DFT results

thortveitite-type Sc2Ge2O7 in C2/m, monoclinic by DFT-LDA → unit cell volume (22 atoms) 268.1 Å³
Nb3AsS6 in P6_3/mcm, hexagonal by r2SCAN meta-GGA → unit cell volume (Z = 2) 379.4 Å³
CaZnZr2O6 in P4/mmm, tetragonal by DFT (PBE) → volume of the unit cell 141.6 Å³, number of atoms in the cell 10
ScNiGa5 in P4/mmm by r2SCAN meta-GGA → cell volume V 111.7 Å³, number of atoms in the cell 7
LaRh2Sn2 in P4/nmm, tetragonal by DFT (PBE) → cell volume V (Z = 2) 222.4 Å³
Li3Fe3PdO8 in R-3m, rhombohedral by PET-OMat-S (machine-learned potential) → unit cell volume (hexagonal axes) 459.8 Å³, number of atoms in the cell 45
TaCrC2 in R-3m by DFT (PBEsol) → conventional cell volume (hexagonal axes) 117.0 Å³, number of formula units Z 3
Sc15VFeRu8Pt7 in R3m, rhombohedral by r2SCAN meta-GGA → unit cell volume (hexagonal axes, Z = 3) 1591 Å³
BaSe2 in I4/mmm by PET-MAD-S 1.6 (machine-learned potential) → unit cell volume (Z = 2) 199.3 Å³
Y3Ag2Al in P4/mmm, tetragonal by PET-OMat-S (machine-learned potential) → conventional cell volume 143.7 Å³, number of atoms in the cell 6, volume per atom 23.96 Å³
ScSb2 in I4/mcm by HSEsol → unit-cell volume 286.6 Å³, number of formula units Z 4
Ag2InAlTe2Se2 in P1, triclinic by r2SCAN meta-GGA → volume of the conventional unit cell 233.9 Å³, number of formula units Z 1
CoSiO4 in I-4, tetragonal by HSE06 hybrid DFT → unit cell volume (Z = 2) 211.1 Å³
CuMn2(PO4)2 in P-1, triclinic by r2SCAN+U → unit-cell volume (13 atoms) 153.7 Å³
Cs2Na3LiAsP in Pm by r2SCAN meta-GGA → unit-cell volume 250.7 Å³, number of formula units Z 1
In5PAs4 in I-4m2, tetragonal by DFT (PBE) → volume of the unit cell 579.5 Å³, number of formula units Z 2